tetragonal sodium lanthanum technetium oxide (NaLaTc₂O₈) (space group I-4) was studied in r²SCAN, where its cell volume equals 331.0 Å³, its number of formula units Z equals 2 and its volume per atom equals 13.79 Å³. alpha-BeI2 (space group Ibam) was studied in r2SCAN+D3(BJ), where its cell volume V (Z = 4) equals 413.3 Å³. GeSbAsTe (space group Pm) was studied in vdW-DF3-opt2, where its unit-cell volume equals 212.0 Å³, its number of formula units Z equals 2 and its volume per atom equals 26.50 Å³. triclinic HfMoSe₈SnZr (space group P-1) was studied in r2SCAN+rVV10, where its cell volume (12 atoms) equals 296.9 Å³. tetragonal titanium tantalum niobium nitride (TiTa₂Nb₂N₅) (space group I4/mmm) was studied in GGA-PBEsol, where its volume of the unit cell equals 205.7 Å³ and its number of formula units Z equals 2. Within GGA-PBEsol, rhombohedral C₁₀Ge₃Sn (space group R3m) is found to have a volume of the unit cell (hexagonal axes) of 401.9 Å³ and a number of atoms in the cell of 42. monoclinic niobium vanadium oxide (Nb₂VO₇) (space group P2₁) was studied in r2SCAN+U+rVV10, where its volume of the unit cell (40 atoms) equals 463.6 Å³ and its volume per atom equals 11.59 Å³. Within r²SCAN, W2Ru4GaSb (space group P4/mmm) is found to have a unit cell volume (Z = 1) of 119.4 Å³. Within r²SCAN, orthorhombic hafnium zirconium titanium oxide (HfZrTi₂O₈) (space group Pmmm) is found to have a unit-cell volume (12 atoms) of 139.2 Å³. Within r2SCAN+D3(BJ), WTiS4 (space group P-6m2) is found to have a unit cell volume (6 atoms) of 110.8 Å³. Within HSE, cubic lithium radium fluoride (LiRaF₃) (space group Pm-3m) is found to have a cell volume of 68.30 Å³ and a number of formula units Z of 1. Within r2SCAN+rVV10, delafossite LaCuO2 (space group R-3m) is found to have a unit cell volume (hexagonal axes) of 215.0 Å³, a number of formula units Z of 3 and a volume per atom of 17.92 Å³. Mg4Ti4FeRu3Ni4 (space group P-43m) was studied in SG4, where its unit cell volume equals 215.8 Å³ and its number of atoms in the cell equals 16. Sc2S3 (space group C2/c) was studied in r²SCAN, where its conventional cell volume equals 425.2 Å³, its number of atoms in the cell equals 20 and its volume per atom equals 21.26 Å³. rhombohedral Cl₈GeRb₆ (space group R-3) was studied in r2SCAN+rVV10, where its unit cell volume (hexagonal axes, Z = 3) equals 1439 Å³. rhombohedral barium strontium fluoride (BaSr₃F₈) (space group R-3m) was studied in GGA-PBEsol, where its cell volume V (hexagonal axes) equals 608.3 Å³ and its number of formula units Z equals 3.